Computed values

Q: What does r²SCAN give for Ca2NiRhN2 (space group Pmmm, no. 47)?
A: The electrons per atom (filled shells, Ni 3d) is 8.6, the band centre from the Fermi level (filled shells, Ni 3d) is -2.13 eV, the electrons per atom (filled shells, Rh 4d) is 8.1, the band centre from the Fermi level (filled shells, Rh 4d) is -2.60 eV, the electrons per atom (filled shells, N 2p) is 4.4 and the band centre from the Fermi level (filled shells, N 2p) is -4.34 eV.

Task: estimate the r2SCAN+D3(BJ)-ATM+SOC result for In substituting for Sb in Hf2Ti2BiSb (space group I4mm) (1 in 5) (remark: doubtful: it includes the strain energy of another functional's geometry).
Answer: substitution energy 1.23 eV